Simulation summary

At the r2SCAN+U level, Cs4U3Si4O17 [Cm] shows a per-atom electron population of the occupied Cs(5p) states of 5.9, a VBM-referenced center of mass of the occupied Cs 5p partial DOS of -8.73 eV, a per-atom electron population of the occupied U(6d) states of 1.5, a VBM-referenced center of mass of the occupied U 6d partial DOS of -5.24 eV, a per-atom electron population of the occupied U(5f) states of 2.6 and a VBM-referenced center of mass of the occupied U 5f partial DOS of -2.31 eV.
At the DFT (r2SCAN) level, hexagonal ZrAl2Y2Ba5O13 [P63/mmc, No. 194] shows a per-atom electron population of the occupied Ba(5p) states of 5.9, a VBM-referenced center of mass of the occupied Ba 5p partial DOS of -11.16 eV, a per-atom electron population of the occupied Y(4d) states of 1.3, a VBM-referenced center of mass of the occupied Y 4d partial DOS of -2.21 eV, a per-atom electron population of the occupied Al(3p) states of 0.8 and a VBM-referenced center of mass of the occupied Al 3p partial DOS of -2.67 eV.
At the DFT (r2SCAN) level, cubic CoVSi [F-43m, No. 216] shows a per-atom electron population of the occupied V(3d) states of 3.9, a VBM-referenced center of mass of the occupied V 3d partial DOS of -1.60 eV, a per-atom electron population of the occupied Co(3d) states of 7.9, a VBM-referenced center of mass of the occupied Co 3d partial DOS of -1.96 eV, a per-atom electron population of the occupied Si(3p) states of 3.2 and a VBM-referenced center of mass of the occupied Si 3p partial DOS of -2.93 eV.
At the DFT (r2SCAN) level, orthorhombic Bi2Pd3Sb [Cmcm, No. 63] shows a per-atom electron population of the occupied Sb(5s) states of 1.7, an EF-referenced center of mass of the occupied Sb 5s partial DOS of -9.69 eV, a per-atom electron population of the occupied Sb(5p) states of 3.3 and an EF-referenced center of mass of the occupied Sb 5p partial DOS of -3.57 eV.
According to DFT (r2SCAN), cubic FeV3 [Fm-3m, No. 225] has a per-atom electron population of the occupied V(3d) states of 4.0, an EF-referenced center of mass of the occupied V 3d partial DOS of -1.61 eV, a per-atom electron population of the occupied Fe(3d) states of 6.8 and an EF-referenced center of mass of the occupied Fe 3d partial DOS of -2.45 eV.
At the DFT (r2SCAN) level, tetragonal Rh2Co2YB4 [P42mc, No. 105] shows a per-atom electron population of the occupied Y(4d) states of 2.0, an EF-referenced center of mass of the occupied Y 4d partial DOS of -3.56 eV, a per-atom electron population of the occupied Co(3d) states of 7.8, an EF-referenced center of mass of the occupied Co 3d partial DOS of -2.38 eV, a per-atom electron population of the occupied Rh(4d) states of 8.1 and an EF-referenced center of mass of the occupied Rh 4d partial DOS of -3.93 eV.
According to r2SCAN+U+rVV10, monoclinic Tl2NiSe2O6 [C2/m, No. 12] has a per-atom electron population of the occupied Tl(6s) states of 1.8, a VBM-referenced center of mass of the occupied Tl 6s partial DOS of -3.20 eV, a per-atom electron population of the occupied Tl(6p) states of 0.7, a VBM-referenced center of mass of the occupied Tl 6p partial DOS of -3.15 eV, a per-atom electron population of the occupied Ni(3d) states of 8.2 and a VBM-referenced center of mass of the occupied Ni 3d partial DOS of -3.80 eV.
According to DFT (r2SCAN), Ca2Rh3As [R-3m] has a per-atom electron population of the occupied Rh(4d) states of 8.6, an EF-referenced center of mass of the occupied Rh 4d partial DOS of -2.21 eV, a per-atom electron population of the occupied As(4s) states of 1.6, an EF-referenced center of mass of the occupied As 4s partial DOS of -12.14 eV, a per-atom electron population of the occupied As(4p) states of 3.8 and an EF-referenced center of mass of the occupied As 4p partial DOS of -4.42 eV.
At the DFT (r2SCAN) level, monoclinic MnYLi2Se4 [P2/m, No. 10] shows a per-atom electron population of the occupied Y(4d) states of 1.9, a per-atom electron population of the occupied Mn(3d) states of 5.3, an EF-referenced center of mass of the occupied Mn 3d partial DOS of -3.32 eV, a per-atom electron population of the occupied Se(4p) states of 4.9 and an EF-referenced center of mass of the occupied Se 4p partial DOS of -2.39 eV.
At the DFT (r2SCAN) level, Sn2Si2O7 [P-1] shows a per-atom electron population of the occupied Sn(5s) states of 1.2, a VBM-referenced center of mass of the occupied Sn 5s partial DOS of -4.84 eV, a per-atom electron population of the occupied Sn(5p) states of 0.9, a VBM-referenced center of mass of the occupied Sn 5p partial DOS of -5.02 eV, a per-atom electron population of the occupied Si(3p) states of 0.9 and a VBM-referenced center of mass of the occupied Si 3p partial DOS of -5.77 eV.
At the r2SCAN+rVV10 level, trigonal Cd2SrCs3Br9 [P-3m1, No. 164] shows a per-atom electron population of the occupied Cs(5p) states of 6.0, a VBM-referenced center of mass of the occupied Cs 5p partial DOS of -6.56 eV, a per-atom electron population of the occupied Cd(4d) states of 10, a VBM-referenced center of mass of the occupied Cd 4d partial DOS of -7.06 eV, a per-atom electron population of the occupied Br(4p) states of 5.7 and a VBM-referenced center of mass of the occupied Br 4p partial DOS of -1.04 eV.
At the r2SCAN+rVV10 level, triclinic C16H28MnN10O10 [P-1, No. 2] shows a per-atom electron population of the occupied Mn(3d) states of 5.2, a VBM-referenced center of mass of the occupied Mn 3d partial DOS of -1.71 eV, a per-atom electron population of the occupied C(2p) states of 2.5, a VBM-referenced center of mass of the occupied C 2p partial DOS of -6.73 eV, a per-atom electron population of the occupied O(2p) states of 4.9 and a VBM-referenced center of mass of the occupied O 2p partial DOS of -5.48 eV.
At the DFT (r2SCAN) level, tetragonal Mo2VTa [P4/mmm, No. 123] shows a per-atom electron population of the occupied Ta(5d) states of 3.9, an EF-referenced center of mass of the occupied Ta 5d partial DOS of -2.18 eV, a per-atom electron population of the occupied V(3d) states of 3.8, an EF-referenced center of mass of the occupied V 3d partial DOS of -1.49 eV, a per-atom electron population of the occupied Mo(4d) states of 5.3 and an EF-referenced center of mass of the occupied Mo 4d partial DOS of -2.05 eV.
At the DFT (r2SCAN) level, tetragonal Al8Fe4Ti [I4/mmm, No. 139] shows a per-atom electron population of the occupied Ti(3d) states of 2.9, an EF-referenced center of mass of the occupied Ti 3d partial DOS of -1.60 eV, a per-atom electron population of the occupied Fe(3d) states of 7.0, an EF-referenced center of mass of the occupied Fe 3d partial DOS of -2.38 eV, a per-atom electron population of the occupied Al(3p) states of 2.3 and an EF-referenced center of mass of the occupied Al 3p partial DOS of -4.03 eV.
According to r2SCAN+rVV10, BaLa3Se4 [P63/mmc] has a per-atom electron population of the occupied Ba(5p) states of 6.0, an EF-referenced center of mass of the occupied Ba 5p partial DOS of -14.48 eV, a per-atom electron population of the occupied La(5d) states of 2.1, a per-atom electron population of the occupied La(4f) states of 0.2, an EF-referenced center of mass of the occupied La 4f partial DOS of -2.38 eV and a per-atom electron population of the occupied Se(4p) states of 4.7.
According to r2SCAN+rVV10, orthorhombic NbCs2AtBr5 [Fmm2, No. 42] has a per-atom electron population of the occupied Cs(5p) states of 6.0, a VBM-referenced center of mass of the occupied Cs 5p partial DOS of -8.20 eV, a per-atom electron population of the occupied Nb(4d) states of 3.7, a per-atom electron population of the occupied At(6p) states of 5.4, a VBM-referenced center of mass of the occupied At 6p partial DOS of -1.83 eV and a per-atom electron population of the occupied Br(4p) states of 5.4.
At the DFT (r2SCAN) level, Zr6MoIn5 [P2/m] shows a per-atom electron population of the occupied Zr(4d) states of 3.1, an EF-referenced center of mass of the occupied Zr 4d partial DOS of -1.61 eV, a per-atom electron population of the occupied Mo(4d) states of 5.3, an EF-referenced center of mass of the occupied Mo 4d partial DOS of -1.50 eV, a per-atom electron population of the occupied In(5s) states of 1.1 and an EF-referenced center of mass of the occupied In 5s partial DOS of -6.11 eV.
According to DFT (r2SCAN), tetragonal GaNbZr2 [P4/mmm, No. 123] has a per-atom electron population of the occupied Zr(4d) states of 3.1, an EF-referenced center of mass of the occupied Zr 4d partial DOS of -1.45 eV, a per-atom electron population of the occupied Nb(4d) states of 4.3, an EF-referenced center of mass of the occupied Nb 4d partial DOS of -1.20 eV, a per-atom electron population of the occupied Ga(4s) states of 1.1 and an EF-referenced center of mass of the occupied Ga 4s partial DOS of -6.54 eV.
At the DFT (r2SCAN) level, Y2Cu2Ga3 [C2/m] shows a per-atom electron population of the occupied Y(4d) states of 2.1, an EF-referenced center of mass of the occupied Y 4d partial DOS of -2.05 eV, a per-atom electron population of the occupied Cu(3d) states of 9.7, an EF-referenced center of mass of the occupied Cu 3d partial DOS of -3.35 eV, a per-atom electron population of the occupied Ga(4s) states of 1.1 and an EF-referenced center of mass of the occupied Ga 4s partial DOS of -6.73 eV.
At the r2SCAN+U level, Ca5Cr3O12 [Pnma] shows a per-atom electron population of the occupied Cr(3d) states of 4.0, an EF-referenced center of mass of the occupied Cr 3d partial DOS of -4.85 eV, a per-atom electron population of the occupied O(2p) states of 5.0 and an EF-referenced center of mass of the occupied O 2p partial DOS of -4.20 eV.
At the DFT (r2SCAN) level, monoclinic Al8ZnIr2 [C2/m, No. 12] shows a per-atom electron population of the occupied Ir(5d) states of 8.2, an EF-referenced center of mass of the occupied Ir 5d partial DOS of -3.49 eV, a per-atom electron population of the occupied Zn(3d) states of 9.9, an EF-referenced center of mass of the occupied Zn 3d partial DOS of -7.89 eV, a per-atom electron population of the occupied Al(3p) states of 2.2 and an EF-referenced center of mass of the occupied Al 3p partial DOS of -4.21 eV.
At the r2SCAN+rVV10 level, triclinic C15H14CoN2O4 [P-1, No. 2] shows a per-atom electron population of the occupied C(2p) states of 2.6, a VBM-referenced center of mass of the occupied C 2p partial DOS of -5.95 eV, a per-atom electron population of the occupied O(2p) states of 4.7 and a VBM-referenced center of mass of the occupied O 2p partial DOS of -4.36 eV.
According to DFT (r2SCAN), monoclinic Mo4ErRb5O16 [P2/c, No. 13] has a per-atom electron population of the occupied Rb(4p) states of 6.0, a VBM-referenced center of mass of the occupied Rb 4p partial DOS of -8.19 eV, a per-atom electron population of the occupied Er(5d) states of 1.1, a VBM-referenced center of mass of the occupied Er 5d partial DOS of -2.60 eV, a per-atom electron population of the occupied Mo(4d) states of 3.4 and a VBM-referenced center of mass of the occupied Mo 4d partial DOS of -3.25 eV.
According to DFT (r2SCAN), trigonal Tl2SnP2O8 [P-3, No. 147] has a per-atom electron population of the occupied Sn(5p) states of 0.9, a VBM-referenced center of mass of the occupied Sn 5p partial DOS of -5.87 eV, a per-atom electron population of the occupied P(3p) states of 1.1, a VBM-referenced center of mass of the occupied P 3p partial DOS of -5.17 eV, a per-atom electron population of the occupied O(2p) states of 5.0 and a VBM-referenced center of mass of the occupied O 2p partial DOS of -2.83 eV.